First-principles data

Crystal  Space group  Functional  Result
intermetallic Sr8Y  I4/mmm  r²SCAN  resistivity × MFP, worst axis 61.1 ×10⁻¹⁶ Ω m²; transport spin polarisation -18 %
intermetallic Ag3ZnAl6  P-3m1  r²SCAN  resistivity × MFP, worst axis 13.3 ×10⁻¹⁶ Ω m²
intermetallic MnCu5Sn2  P4/mmm  r²SCAN  resistivity × MFP, worst axis 14.1 ×10⁻¹⁶ Ω m²; transport spin polarisation 43 %
MgNb3Ir4  P4/mmm  r²SCAN  resistivity × MFP, worst axis 9.72 ×10⁻¹⁶ Ω m²
Ca2Ni6GeC  R-3m  r²SCAN  resistivity × MFP, worst axis 24.8 ×10⁻¹⁶ Ω m²
intermetallic Ca4Pt2AgAu  R-3m  r²SCAN  resistivity × MFP, worst axis 13.3 ×10⁻¹⁶ Ω m²
hafnium nickel nitride (Hf2NiN)  Cmcm  r²SCAN  resistivity × MFP, worst axis 46.1 ×10⁻¹⁶ Ω m²
TbRu2CP  Cmcm  r²SCAN  resistivity × MFP, worst axis 33.5 ×10⁻¹⁶ Ω m²
thallium copper zirconium fluoride (TlCu2ZrF8)  C2/m  r²SCAN+U  resistivity × MFP, worst axis 627 ×10⁻¹⁶ Ω m²; transport spin polarisation -100 %
Ta4VMo3  Pmmm  r²SCAN  resistivity × MFP, worst axis 14.5 ×10⁻¹⁶ Ω m²
intermetallic Y3PtAl5  P-62m  r²SCAN  resistivity × MFP, worst axis 30.6 ×10⁻¹⁶ Ω m²
intermetallic Ca2Ag3ZnAl4  P-4m2  r²SCAN  resistivity × MFP, worst axis 14.1 ×10⁻¹⁶ Ω m²
intermetallic Ti5RhGa2  I4/mmm  r²SCAN  resistivity × MFP, worst axis 23.8 ×10⁻¹⁶ Ω m²
rubidium potassium palladium arsenide (RbKPdAs)  Ama2  r²SCAN+rVV10  resistivity × MFP, worst axis 956 ×10⁻¹⁶ Ω m²; transport spin polarisation -29 %
intermetallic La3Zn2Ga9  Immm  r²SCAN  resistivity × MFP, worst axis 25.5 ×10⁻¹⁶ Ω m²
intermetallic PdGa4Al  I4/mcm  r²SCAN  resistivity × MFP, worst axis 36.8 ×10⁻¹⁶ Ω m²
Y6SbAs2Se3  C2/m  r²SCAN+rVV10  resistivity × MFP, worst axis 27.0 ×10⁻¹⁶ Ω m²
intermetallic Mg5FeRh6  Immm  r²SCAN  resistivity × MFP, worst axis 13.8 ×10⁻¹⁶ Ω m²
intermetallic PtInGa3  P21/m  r²SCAN  resistivity × MFP, worst axis 26.6 ×10⁻¹⁶ Ω m²
intermetallic SrHfNi10  Pmmm  r²SCAN  resistivity × MFP, worst axis 17.4 ×10⁻¹⁶ Ω m²; transport spin polarisation 6 %
rubidium iridium fluoride (Rb4IrF10)  I4/m  r²SCAN  resistivity × MFP, worst axis 418 ×10⁻¹⁶ Ω m²; transport spin polarisation -100 %
intermetallic YNiIn  P-62m  r²SCAN  resistivity × MFP, worst axis 19.9 ×10⁻¹⁶ Ω m²
intermetallic Pt7Ag4  C2/m  r²SCAN  resistivity × MFP, worst axis 20.8 ×10⁻¹⁶ Ω m²
LaMg11Zn  C2/m  r²SCAN  resistivity × MFP, worst axis 27.9 ×10⁻¹⁶ Ω m²
intermetallic ScVRu2  P4/mmm  r²SCAN  resistivity × MFP, worst axis 23.7 ×10⁻¹⁶ Ω m²
intermetallic Ti2CoNi  P4/mmm  r²SCAN  resistivity × MFP, worst axis 27.5 ×10⁻¹⁶ Ω m²
intermetallic Ca2Ru2Zn  Immm  r²SCAN  resistivity × MFP, worst axis 58.9 ×10⁻¹⁶ Ω m²
intermetallic ZrMn2Ni9  P4/mmm  r²SCAN  resistivity × MFP, worst axis 22.0 ×10⁻¹⁶ Ω m²; transport spin polarisation 28 %
niobium vanadium tin carbide (NbVSnC)  P-3m1  r²SCAN  resistivity × MFP, worst axis 37.9 ×10⁻¹⁶ Ω m²
magnesium nickel silicide (Mg2NiSi)  P63/mmc  r²SCAN  resistivity × MFP, worst axis 20.2 ×10⁻¹⁶ Ω m²
intermetallic CaPd2Ga2  P4/nmm  r²SCAN  resistivity × MFP, worst axis 21.0 ×10⁻¹⁶ Ω m²
La6P3OS2  C2/m  r²SCAN+rVV10  resistivity × MFP, worst axis 26.6 ×10⁻¹⁶ Ω m²